DFT results

PbSnO₃ (space group Amm2) by MACE-MPA-0 (machine-learned potential) → cell volume V 143.4 Å³, number of formula units Z 2
Ru₂NiPtO₈ (space group Immm) by HSE06 (remark: doubtful) → cell volume V 246.9 Å³, number of formula units Z 2
Ni5AlSb (space group P4/mmm) by r2SCAN → cell volume V 90.09 Å³, number of atoms in the cell 7, volume per atom 12.87 Å³
MoPt₇ (space group P6̄m2) by MS-B86bl → cell volume V (Z = 1) 119.9 Å³, volume per atom 14.99 Å³
Rb₄InNp₃S₈ (space group R3̄m) by r2SCAN+rVV10 → cell volume V (hexagonal axes, 48 atoms) 1340 Å³, volume per atom 27.92 Å³
beta-WB (space group Cmcm) by PET-OMat-S (machine-learned potential) → cell volume V 84.03 Å³, number of formula units Z 4
Sr₃Ti₂SnO₉ (space group P4/mmm) by PBE → cell volume V 192.1 Å³, number of atoms in the cell 15
WSSe (space group P3m1) by PET-OMat-S+D3(BJ) (machine-learned potential) → cell volume V (12 atoms) 225.2 Å³
Pd₃Zn₂In (space group P4/mmm) by PBEsol → cell volume V (Z = 1) 89.15 Å³, volume per atom 14.86 Å³
Mo₅Si₂ (space group Pmm2) by r2SCAN → cell volume V 1014 Å³, number of atoms in the cell 70, volume per atom 14.48 Å³
C15 HfZn₂ (space group Fd3̄m) by PBE → cell volume V 390.2 Å³, number of formula units Z 8
Na₃Er₄CuPd₂₄O₃₂ (space group R3) by PBEsol → cell volume V (hexagonal axes, 192 atoms) 2237 Å³